Computed values

Compound; Symmetry; Functional; Result
CsRbTl2Bi4O8; C2; MACE-MPA-0 (machine-learned potential); "conventional cell volume 830.3 Å³; number of atoms in the cell 32; volume per atom 25.95 Å³"
hexagonal WO3; P6/mmm, No. 191; PBEsol; "cell volume V 181.0 Å³; number of formula units Z 3"
LaScGa2; Fm-3m, No. 225; r²SCAN; "unit-cell volume 365.0 Å³; number of atoms in the cell 16"
SrAg5; P6/mmm, No. 191; AM05; "unit cell volume (6 atoms) 126.7 Å³; volume per atom 21.12 Å³"
SrHfTeO6; P312, No. 149; PBEsol; "volume of the unit cell 132.0 Å³; number of formula units Z 1"
KTl2PuCl6; P21/c; r²SCAN+U; conventional cell volume (20 atoms) 651.6 Å³
TiNbZn6; P4/mmm; PBEsol; unit-cell volume (8 atoms) 115.6 Å³
Sr4AuIn3; Pmm2, No. 25; r²SCAN+rVV10; "conventional cell volume 266.8 Å³; number of atoms in the cell 8"
HfVTi2O8; P422, No. 89; PET-OMat-S (machine-learned potential); conventional cell volume (12 atoms) 121.3 Å³
CaMgAg; I4mm, No. 107; PBEsol; unit cell volume (Z = 2) 142.0 Å³
Mg4AuTl; I422, No. 97; r²SCAN; unit cell volume (12 atoms) 265.9 Å³
K2NiF4-type Cs2CdCl4; I4/mmm, No. 139; r²SCAN+rVV10; volume of the conventional unit cell (14 atoms) 461.3 Å³